Simulation summary

Q: What does r²SCAN give for a-La18.9Si10.6Al8.3O62.1 (remark: a learned potential made the glass)?
A: The formation energy is -3.391 eV/atom.

Q: What does r2SCAN+rVV10 give for Ga2GeBr8 (C2/m)?
A: The electrons per atom (filled shells, Br 4p) is 5.3 and the band centre from the valence band top (filled shells, Br 4p) is -2.00 eV.

Q: What does r²SCAN give for Y2Co3Al (R-3m, No. 166)?
A: The lowest optical phonon at the zone centre (negative if imaginary) is -35.10 cm⁻¹.

Q: What does HSE06 give for Sr6PbFe4O10Br4Cl2 (P-4m2, No. 115) (remark: without spin-orbit coupling)?
A: The complexity factor of the holes in HSE06 is 2.3, the hole mass in HSE06, in the lightest direction is 0.33 mₑ, the least vertical distance from the holes' band to the next, near its edge, in HSE06 is 1.14 eV, the assured complexity factor of the holes in HSE06 is 2.3 and the assured density-of-states mass of the holes in HSE06 is 0.87 mₑ.

Q: What does r²SCAN give for Ti2Pd3Pt3 (P63/mmc, No. 194)?
A: The reflectance (450 nm) is 66 %, the reflectance (550 nm) is 63 %, the reflectance (633 nm) is 62 % and the reflectance (650 nm) is 62 %.

Task: estimate the r2SCAN shifted to the HSE06 gap result for Rb2AlH5 (P4/mmm, No. 123).
Answer: onset of direct absorption at 1 per μm 4.24 eV, calculated onset above band gap 1.00 eV, onset of direct absorption at 10 per μm 4.59 eV, direct absorption at 589 nm 0.00 per μm and efficiency of an ideal solar cell 0.5 μm thick by direct absorption 0.0 %

Task: estimate the r²SCAN result for CaInTaO5 (C2/c).
Answer: energy above hull 126 meV/atom, cohesive energy 6.07 eV/atom, density 5.74 g/cm³ and formation energy with spin-orbit coupling -2.738 eV/atom

Q: What does HSE06 give for VGe2 (I4/mmm)?
A: The elastic constant C13 is 80.31 GPa, the elastic constant C33 is 308.1 GPa, the elastic constant C44 is 159.5 GPa, the Poisson's ratio (Hill average) is 0.193, the longitudinal speed of sound in a polycrystal is 6.424 km/s and the transverse speed of sound in a polycrystal is 3.963 km/s.

Task: estimate the r²SCAN result for AgZnPS4 (Pna21, No. 33).
Answer: mean on site force constant (Ag) 44 N/m, mean on site force constant (Zn) 103 N/m, mean on site force constant (P) 346 N/m and mean on site force constant (S) 157 N/m

Q: What does r²SCAN give for CoZn4 (I4/mmm, No. 139)?
A: The magnetic moment is 0.00 μB per atom.

Q: What does r2SCAN+D3(BJ) give for Mo3SSe5 (Cm) (+1.5% biaxial strain in the (001) plane)?
A: The lattice constant a is 13.22 Å, the lattice constant b is 3.332 Å, the lattice constant c is 9.980 Å, the density is 6.419 g/cm³, the mean distance to the nearest neighbour is 2.482 Å and the shortest distance from Mo to its first shell of neighbours is 2.392 Å.

Task: estimate the r²SCAN result for Sc3Au2Al3 (P-62m, No. 189).
Answer: nearest neighbours (Sc–Au) 2.78 Å and nearest neighbours (Au–Al) 2.84 Å

Task: estimate the PBEsol result for the lithium monophosphide (010) surface (P21/c, No. 14) (film thickness 4.9 Å).
Answer: surface electron affinity 4.21 eV

Task: estimate the r²SCAN result for the RbC2N7O6 (010) surface (P-1, No. 2) (top layer O, then O and N).
Answer: outer atoms move out from slab middle (O) 0.05 Å

Q: What does HSE06 give for hafnium disilicide (P6222, No. 180) (at the lattice parameters of VSi2) (remark: without LO-TO splitting)?
A: The highest zone-center phonon is 502 cm⁻¹.

Task: estimate the r²SCAN result for CaZnPb (P63/mmc, No. 194) (remark: metallic, and in good metals electrons carry most of the heat).
Answer: bulk over shear modulus 1.48, longitudinal sound speed 3.42 km/s, transverse sound speed 2.04 km/s, mean sound speed 2.26 km/s, Debye temperature 227 K and minimum lattice thermal conductivity 0.47 W/(m K)